Computed values

According to PET-OMAD-S (machine-learned potential), Os2B3 in P63/mmc, No. 194 has a unit cell volume (Z = 2) of 94.61 Å³. According to r²SCAN, Ta8Cr in I4/mmm, No. 139 has a unit-cell volume of 312.0 Å³, a number of formula units Z of 2 and a volume per atom of 17.34 Å³. According to r²SCAN, calcium metavanadate in P-31m, No. 162 has a cell volume V of 106.1 Å³ and a number of formula units Z of 1. At the r²SCAN+rVV10 level, BiNOF6 in P-1 shows a volume of the unit cell (18 atoms) of 252.5 Å³. According to HSE06+D3, SiH2Br2 in C2/c, No. 15 has a unit cell volume (Z = 8) of 995.0 Å³ and a volume per atom of 24.88 Å³. At the GGA-PBE level, MnFeNi in P3m1, No. 156 shows a unit-cell volume (Z = 1) of 31.80 Å³. According to GGA-PBEsol, Zn5S4Se in R3m, No. 160 has a volume of the conventional unit cell (hexagonal axes) of 596.4 Å³ and a number of formula units Z of 3. According to RPBE, MgCdGe2O6 in R3, No. 146 has a volume of the unit cell (hexagonal axes) of 339.4 Å³, a number of atoms in the cell of 30 and a volume per atom of 11.31 Å³. At the r²SCAN level, Lu6RhBi2 in P-62m, No. 189 shows a cell volume V (9 atoms) of 235.4 Å³ and a volume per atom of 26.16 Å³. At the r²SCAN+D3(BJ) level, chromium silicon telluride in R-3, No. 148 shows a unit-cell volume (hexagonal axes, 30 atoms) of 831.8 Å³. According to LDA, Heusler TiRu2Al in Fm-3m, No. 225 has a cell volume of 215.0 Å³, a number of atoms in the cell of 16 and a volume per atom of 13.44 Å³. At the GGA-PBEsol level, MoP in Fm-3m shows a volume of the unit cell (8 atoms) of 117.5 Å³. According to rev-vdW-DF2, PN9 in R-3, No. 148 has a volume of the conventional unit cell (hexagonal axes) of 911.5 Å³ and a number of atoms in the cell of 60. At the PET-MAD-S 1.6 (machine-learned potential) level, ZnInPS in R3m, No. 160 shows a cell volume V (hexagonal axes) of 274.9 Å³ and a number of formula units Z of 3. According to r²SCAN, NbMoRhAl in P4mm, No. 99 has a unit cell volume (4 atoms) of 61.67 Å³. According to r²SCAN0, CaLu5Sc5SiO18 in Pmc21, No. 26 has a volume of the unit cell of 750.0 Å³ and a number of formula units Z of 2. At the PBE+D3(BJ) level, Zr3SnS8 in Imm2, No. 44 shows a conventional cell volume (24 atoms) of 522.8 Å³. At the LDA level, lead metasilicate in P2/c, No. 13 shows a conventional cell volume of 852.6 Å³ and a number of atoms in the cell of 60. At the r²SCAN+rVV10 level, Ba2MgUTe5 in Cmc21, No. 36 shows a volume of the unit cell of 1301 Å³, a number of formula units Z of 4 and a volume per atom of 36.14 Å³. According to r²SCAN+rVV10, NiAu4S3 in P63/mmc, No. 194 has a conventional cell volume (16 atoms) of 286.1 Å³. According to GGA-PBEsol, Ge2BiSbTe5 in P1, No. 1 has a cell volume (9 atoms) of 276.2 Å³. At the SevenNet-0+D3(BJ) (machine-learned potential) level, Sc2AlN3 in I4/mmm shows a cell volume of 124.0 Å³ and a number of formula units Z of 2. At the r²SCAN level, CrFe2Pt4 in I4/mmm shows a unit cell volume (Z = 2) of 201.0 Å³. At the r²SCAN+U level, NaMnBr3 in R-3, No. 148 shows a conventional cell volume (hexagonal axes) of 834.0 Å³, a number of atoms in the cell of 30 and a volume per atom of 27.80 Å³. According to GGA-PBEsol, RuRhCo2Al4 in I4/mmm, No. 139 has a unit-cell volume (16 atoms) of 195.8 Å³. At the HSE level, Ba2MgCdAu4Zn4 in C2/m, No. 12 shows a volume of the conventional unit cell of 555.0 Å³ and a number of formula units Z of 2. At the PET-OMat-S (machine-learned potential) level, Ga3Al3PAs5 in P3m1, No. 156 shows a cell volume (12 atoms) of 278.2 Å³ and a volume per atom of 23.18 Å³. According to r²SCAN+rVV10, Li2TlI3 in P-4m2 has a unit cell volume of 201.4 Å³, a number of formula units Z of 1 and a volume per atom of 33.57 Å³. At the r²SCAN level, ZrRu4Ga3 in R-3m, No. 166 shows a unit cell volume (hexagonal axes) of 346.3 Å³ and a number of formula units Z of 3. According to r²SCAN, NaSr15Ir8Ta8O48 in P1, No. 1 has a cell volume (80 atoms) of 1005 Å³ and a volume per atom of 12.56 Å³. At the r²SCAN level, AgIn3Sn2S8 in R3m, No. 160 shows a cell volume V (hexagonal axes, Z = 3) of 1002 Å³. At the MACE-MPA-0 (machine-learned potential) level, Sr3CaAu in Pm-3m, No. 221 shows a unit cell volume (Z = 1) of 234.6 Å³.